Computed values

MACE-MPA-0 (machine-learned potential) run on rhombohedral ZnCuO2 [R3m] finished: unit cell volume (hexagonal axes, 12 atoms) = 145.3 Å³
PBEsol run on Bi2Ir [Fm-3m] finished: conventional cell volume (Z = 4) = 294.6 Å³